Simulation summary

compound & symmetry & system & method & result \\
\hline
CaIn4Se7 & Pmn21, No. 31 & - & r2SCAN+rVV10 & incompressibility 19 GPa \\
MgZnSnF6 & P312, No. 149 & (10-11) face, top layer F, then F and Mg, from the bulk band edges & HSE06 hybrid DFT & CBM depth below vacuum 2.49 eV \\
Zr5NbMn6 & Immm, No. 71 & - & r2SCAN meta-GGA & closest Nb–Mn contact distance 2.58 Å; closest Zr–Mn contact distance 2.81 Å \\
Zr3TaC4 & Cmmm, No. 65 & - & r2SCAN meta-GGA & incompressibility 257 GPa \\
ErCo6Ge6 & P6/mmm & - & r2SCAN meta-GGA & interband imaginary permittivity ε″ at 3 eV 14; interband imaginary permittivity ε″ at 5 eV 14 \\
ordered Sr1.5Ca0.5PaP3 & C2/m, No. 12 & - & r2SCAN + spin-orbit coupling & SOC-induced valence-band spin splitting 0.00 meV; valence-band spin-splitting strength αv 0.00 eV Å; conduction-band spin splitting 0.00 meV; spin-splitting parameter α of the conduction band 0.00 eV Å \\
CsCaTiCl6 & C2, No. 5 & - & HSE06 hybrid DFT & highest Ti on-site moment magnitude within atom-centered spheres 0.83 Bohr magnetons \\
CaMgGe & F-43m, No. 216 & - & PBEsol+D3 & lowest zone-center optical phonon frequency (negative if imaginary) 213.2 cm-1 \\